We ran PBEsol+DMFT on YTiPt (space group P4/nmm) and found that its maximum dynamically screened moment of a d shell in the paramagnetic state is 0.145 μ_B, its largest unscreened (instantaneous) d-shell local moment is 1.618 μ_B and its m*/m_band is 1.075.

We ran PBEsol+DMFT on VMnS4 (space group P-1) and found that its maximum dynamically screened moment of a d shell in the paramagnetic state is 2.914 μ_B and its largest unscreened (instantaneous) d-shell local moment is 3.189 μ_B.

We ran PBEsol+DMFT on the (001) surface of FeCu8 (space group I4/mmm) (3.5 Å film) (remark: not the ground state) and found that its maximum dynamically screened moment of a d shell in the paramagnetic state is 2.821 μ_B and its largest unscreened (instantaneous) d-shell local moment is 2.886 μ_B.

When Ag substituting for Ni in NiZnAs (space group F-43m) (1 in 8) is calculated with PBEsol+DMFT, the maximum dynamically screened moment of a d shell in the paramagnetic state is 0.039 μ_B and the largest unscreened (instantaneous) d-shell local moment is 0.949 μ_B.

When Nb3VC2N2 (space group R-3m) is calculated with PBEsol+DMFT, the maximum dynamically screened moment of a d shell in the paramagnetic state is 1.225 μ_B, the largest unscreened (instantaneous) d-shell local moment is 2.062 μ_B and the m*/m_band is 1.994.

We ran PBEsol+DMFT on TaVCSe2 (space group P3m1) (keeping the TaNbCSe2 lattice) and found that its maximum dynamically screened moment of a d shell in the paramagnetic state is 0.146 μ_B, its largest unscreened (instantaneous) d-shell local moment is 1.803 μ_B and its m*/m_band is 1.148.

When Ti3Te2 (space group I4/mmm) is calculated with PBEsol+DMFT, the maximum dynamically screened moment of a d shell in the paramagnetic state is 0.233 μ_B, the largest unscreened (instantaneous) d-shell local moment is 1.675 μ_B and the m*/m_band is 1.245.

When Mg4MnSTe4 (space group I-4) is calculated with PBEsol+DMFT, the maximum dynamically screened moment of a d shell in the paramagnetic state is 4.821 μ_B and the largest unscreened (instantaneous) d-shell local moment is 4.840 μ_B.